- SrTaO3 (Pnma): r2SCAN plasma frequency ωp 4.94 eV, square root of the mean-square Fermi velocity 7.28 ×10⁵ m/s, product of resistivity and mean free path 14.8 ×10⁻¹⁶ Ω m², lowest Drude plasma frequency 4.91 eV, largest principal plasma frequency 4.97 eV, product of resistivity and electron mean free path along the most favourable axis 14.6 ×10⁻¹⁶ Ω m²
- Er2Co2Al (Immm): r2SCAN plasma frequency ωp 2.47 eV, square root of the mean-square Fermi velocity 2.46 ×10⁵ m/s, product of resistivity and mean free path 21.5 ×10⁻¹⁶ Ω m², lowest Drude plasma frequency 2.15 eV, largest principal plasma frequency 2.79 eV, product of resistivity and electron mean free path along the most favourable axis 18.3 ×10⁻¹⁶ Ω m²
- NiPt3 (C2/m): r2SCAN plasma frequency ωp 6.06 eV, square root of the mean-square Fermi velocity 4.86 ×10⁵ m/s, product of resistivity and mean free path 7.62 ×10⁻¹⁶ Ω m², lowest Drude plasma frequency 4.39 eV, largest principal plasma frequency 7.43 eV, product of resistivity and electron mean free path along the most favourable axis 5.20 ×10⁻¹⁶ Ω m²
- Pd14ZnBi (P4/mmm): r2SCAN plasma frequency ωp 3.75 eV, square root of the mean-square Fermi velocity 2.74 ×10⁵ m/s, product of resistivity and mean free path 11.1 ×10⁻¹⁶ Ω m², lowest Drude plasma frequency 3.55 eV, largest principal plasma frequency 3.84 eV, product of resistivity and electron mean free path along the most favourable axis 10.8 ×10⁻¹⁶ Ω m²
- Ni3Pd3Pt (R-3): r2SCAN plasma frequency ωp 4.38 eV, square root of the mean-square Fermi velocity 3.18 ×10⁵ m/s, product of resistivity and mean free path 11.6 ×10⁻¹⁶ Ω m², lowest Drude plasma frequency 4.22 eV, largest principal plasma frequency 4.70 eV, product of resistivity and electron mean free path along the most favourable axis 10.4 ×10⁻¹⁶ Ω m²
- La2Ni3AuGa4 (P-4m2): r2SCAN plasma frequency ωp 4.26 eV, square root of the mean-square Fermi velocity 4.17 ×10⁵ m/s, product of resistivity and mean free path 11.8 ×10⁻¹⁶ Ω m², lowest Drude plasma frequency 3.17 eV, largest principal plasma frequency 4.72 eV, product of resistivity and electron mean free path along the most favourable axis 9.60 ×10⁻¹⁶ Ω m²
- Ag5ZnGa (P4/mmm): r2SCAN plasma frequency ωp 7.79 eV, square root of the mean-square Fermi velocity 11.0 ×10⁵ m/s, product of resistivity and mean free path 9.44 ×10⁻¹⁶ Ω m², lowest Drude plasma frequency 7.39 eV, largest principal plasma frequency 7.98 eV, product of resistivity and electron mean free path along the most favourable axis 8.86 ×10⁻¹⁶ Ω m²
- TiTaTe4 (P2/m): r2SCAN+rVV10 plasma frequency ωp 3.43 eV, square root of the mean-square Fermi velocity 4.89 ×10⁵ m/s, product of resistivity and mean free path 21.3 ×10⁻¹⁶ Ω m², lowest Drude plasma frequency 1.00 eV, largest principal plasma frequency 4.25 eV, product of resistivity and electron mean free path along the most favourable axis 14.4 ×10⁻¹⁶ Ω m²
- Ca2Mn2Si2C (I4/mmm): r2SCAN+rVV10 plasma frequency ωp 1.77 eV, square root of the mean-square Fermi velocity 2.50 ×10⁵ m/s, product of resistivity and mean free path 42.5 ×10⁻¹⁶ Ω m², lowest Drude plasma frequency 1.54 eV, largest principal plasma frequency 1.88 eV, product of resistivity and electron mean free path along the most favourable axis 40.0 ×10⁻¹⁶ Ω m²
- SrRhSn (P4/nmm): r2SCAN+rVV10 plasma frequency ωp 3.41 eV, square root of the mean-square Fermi velocity 4.27 ×10⁵ m/s, product of resistivity and mean free path 19.0 ×10⁻¹⁶ Ω m², lowest Drude plasma frequency 3.14 eV, largest principal plasma frequency 3.54 eV, product of resistivity and electron mean free path along the most favourable axis 17.1 ×10⁻¹⁶ Ω m²
- Ti2ZnIn (I4/mmm): r2SCAN plasma frequency ωp 3.62 eV, square root of the mean-square Fermi velocity 5.56 ×10⁵ m/s, product of resistivity and mean free path 21.9 ×10⁻¹⁶ Ω m², lowest Drude plasma frequency 2.05 eV, largest principal plasma frequency 4.19 eV, product of resistivity and electron mean free path along the most favourable axis 16.9 ×10⁻¹⁶ Ω m²
- MgCu2Si2 (I4/mmm): r2SCAN plasma frequency ωp 6.48 eV, square root of the mean-square Fermi velocity 8.74 ×10⁵ m/s, product of resistivity and mean free path 10.9 ×10⁻¹⁶ Ω m², lowest Drude plasma frequency 6.33 eV, largest principal plasma frequency 6.75 eV, product of resistivity and electron mean free path along the most favourable axis 9.91 ×10⁻¹⁶ Ω m²
- V2Al3 (P4/m): r2SCAN plasma frequency ωp 3.49 eV, square root of the mean-square Fermi velocity 3.15 ×10⁵ m/s, product of resistivity and mean free path 13.9 ×10⁻¹⁶ Ω m², lowest Drude plasma frequency 3.23 eV, largest principal plasma frequency 3.96 eV, product of resistivity and electron mean free path along the most favourable axis 10.6 ×10⁻¹⁶ Ω m²
- Hf2ZnN (Cmcm): r2SCAN plasma frequency ωp 3.48 eV, square root of the mean-square Fermi velocity 4.13 ×10⁵ m/s, product of resistivity and mean free path 18.1 ×10⁻¹⁶ Ω m², lowest Drude plasma frequency 2.76 eV, largest principal plasma frequency 4.59 eV, product of resistivity and electron mean free path along the most favourable axis 10.1 ×10⁻¹⁶ Ω m²
- CrMnFe2 (P4mm): r2SCAN plasma frequency ωp 3.44 eV, square root of the mean-square Fermi velocity 3.05 ×10⁵ m/s, product of resistivity and mean free path 15.3 ×10⁻¹⁶ Ω m², lowest Drude plasma frequency 3.25 eV, largest principal plasma frequency 3.80 eV, product of resistivity and electron mean free path along the most favourable axis 14.8 ×10⁻¹⁶ Ω m²
- V2RuN (P63/mmc): r2SCAN plasma frequency ωp 4.58 eV, square root of the mean-square Fermi velocity 3.97 ×10⁵ m/s, product of resistivity and mean free path 9.79 ×10⁻¹⁶ Ω m², lowest Drude plasma frequency 4.30 eV, largest principal plasma frequency 4.71 eV, product of resistivity and electron mean free path along the most favourable axis 9.38 ×10⁻¹⁶ Ω m²
- Ba2Pt2Sn (Immm): r2SCAN plasma frequency ωp 3.81 eV, square root of the mean-square Fermi velocity 5.48 ×10⁵ m/s, product of resistivity and mean free path 20.2 ×10⁻¹⁶ Ω m², lowest Drude plasma frequency 1.61 eV, largest principal plasma frequency 5.22 eV, product of resistivity and electron mean free path along the most favourable axis 11.9 ×10⁻¹⁶ Ω m²
- Sc3RuSi3 (Pnma): r2SCAN plasma frequency ωp 1.90 eV, square root of the mean-square Fermi velocity 2.26 ×10⁵ m/s, product of resistivity and mean free path 33.9 ×10⁻¹⁶ Ω m², lowest Drude plasma frequency 1.17 eV, largest principal plasma frequency 2.68 eV, product of resistivity and electron mean free path along the most favourable axis 19.5 ×10⁻¹⁶ Ω m²
- BaYb2Sb2 (P-3m1): r2SCAN+rVV10 plasma frequency ωp 0.85 eV, square root of the mean-square Fermi velocity 1.31 ×10⁵ m/s, product of resistivity and mean free path 171 ×10⁻¹⁶ Ω m², lowest Drude plasma frequency 0.70 eV, largest principal plasma frequency 0.92 eV, product of resistivity and electron mean free path along the most favourable axis 148 ×10⁻¹⁶ Ω m²
- BaAuSn2 (Cmcm): r2SCAN plasma frequency ωp 3.95 eV, square root of the mean-square Fermi velocity 7.55 ×10⁵ m/s, product of resistivity and mean free path 25.3 ×10⁻¹⁶ Ω m², lowest Drude plasma frequency 2.32 eV, largest principal plasma frequency 5.06 eV, product of resistivity and electron mean free path along the most favourable axis 16.1 ×10⁻¹⁶ Ω m²
- NdBe13 (Fm-3c): r2SCAN plasma frequency ωp 4.08 eV, square root of the mean-square Fermi velocity 5.84 ×10⁵ m/s, product of resistivity and mean free path 18.6 ×10⁻¹⁶ Ω m²
- Pd4Sn3Ge (Pm): r2SCAN plasma frequency ωp 5.02 eV, square root of the mean-square Fermi velocity 8.41 ×10⁵ m/s, product of resistivity and mean free path 17.1 ×10⁻¹⁶ Ω m², lowest Drude plasma frequency 4.57 eV, largest principal plasma frequency 5.28 eV, product of resistivity and electron mean free path along the most favourable axis 15.0 ×10⁻¹⁶ Ω m²
- Ti4NiIr3 (I4/mmm): r2SCAN plasma frequency ωp 3.69 eV, square root of the mean-square Fermi velocity 2.68 ×10⁵ m/s, product of resistivity and mean free path 10.4 ×10⁻¹⁶ Ω m², lowest Drude plasma frequency 3.54 eV, largest principal plasma frequency 3.97 eV, product of resistivity and electron mean free path along the most favourable axis 9.54 ×10⁻¹⁶ Ω m²
- Pa2InSb3 (P-4m2): r2SCAN+rVV10 plasma frequency ωp 1.44 eV, square root of the mean-square Fermi velocity 2.09 ×10⁵ m/s, product of resistivity and mean free path 57.0 ×10⁻¹⁶ Ω m², lowest Drude plasma frequency 1.29 eV, largest principal plasma frequency 1.70 eV, product of resistivity and electron mean free path along the most favourable axis 49.6 ×10⁻¹⁶ Ω m²
- CaPt2Al3 (P6/mmm): r2SCAN plasma frequency ωp 4.54 eV, square root of the mean-square Fermi velocity 5.79 ×10⁵ m/s, product of resistivity and mean free path 15.6 ×10⁻¹⁶ Ω m², lowest Drude plasma frequency 3.51 eV, largest principal plasma frequency 6.09 eV, product of resistivity and electron mean free path along the most favourable axis 10.1 ×10⁻¹⁶ Ω m²
- PdAs4 (P21/c): r2SCAN plasma frequency ωp 3.95 eV, square root of the mean-square Fermi velocity 5.86 ×10⁵ m/s, product of resistivity and mean free path 19.5 ×10⁻¹⁶ Ω m², lowest Drude plasma frequency 3.42 eV, largest principal plasma frequency 4.35 eV, product of resistivity and electron mean free path along the most favourable axis 15.8 ×10⁻¹⁶ Ω m²
- BaAu4 (I4/mmm): r2SCAN plasma frequency ωp 3.98 eV, square root of the mean-square Fermi velocity 9.25 ×10⁵ m/s, product of resistivity and mean free path 29.3 ×10⁻¹⁶ Ω m², lowest Drude plasma frequency 2.44 eV, largest principal plasma frequency 4.56 eV, product of resistivity and electron mean free path along the most favourable axis 22.4 ×10⁻¹⁶ Ω m²
- Nb5Cu (Cmmm): r2SCAN plasma frequency ωp 5.26 eV, square root of the mean-square Fermi velocity 4.15 ×10⁵ m/s, product of resistivity and mean free path 7.95 ×10⁻¹⁶ Ω m², lowest Drude plasma frequency 4.90 eV, largest principal plasma frequency 5.86 eV, product of resistivity and electron mean free path along the most favourable axis 6.35 ×10⁻¹⁶ Ω m²
- YGa2Al (Pnma): r2SCAN plasma frequency ωp 2.03 eV, square root of the mean-square Fermi velocity 4.17 ×10⁵ m/s, product of resistivity and mean free path 54.8 ×10⁻¹⁶ Ω m², lowest Drude plasma frequency 1.68 eV, largest principal plasma frequency 2.39 eV, product of resistivity and electron mean free path along the most favourable axis 46.1 ×10⁻¹⁶ Ω m²
- SrCa2ZnN (P4/mmm): r2SCAN+rVV10 plasma frequency ωp 0.26 eV, square root of the mean-square Fermi velocity 1.35 ×10⁵ m/s, lowest Drude plasma frequency 0.20 eV, largest principal plasma frequency 0.34 eV, product of resistivity and electron mean free path along the most favourable axis 661 ×10⁻¹⁶ Ω m²
- YRhB4 (Pbam): r2SCAN plasma frequency ωp 2.76 eV, square root of the mean-square Fermi velocity 3.76 ×10⁵ m/s, product of resistivity and mean free path 25.8 ×10⁻¹⁶ Ω m², lowest Drude plasma frequency 2.25 eV, largest principal plasma frequency 3.00 eV, product of resistivity and electron mean free path along the most favourable axis 21.7 ×10⁻¹⁶ Ω m²
- Nb2NiRh (I4/mmm): r2SCAN plasma frequency ωp 6.35 eV, square root of the mean-square Fermi velocity 5.30 ×10⁵ m/s, product of resistivity and mean free path 7.09 ×10⁻¹⁶ Ω m², lowest Drude plasma frequency 6.21 eV, largest principal plasma frequency 6.62 eV, product of resistivity and electron mean free path along the most favourable axis 6.32 ×10⁻¹⁶ Ω m²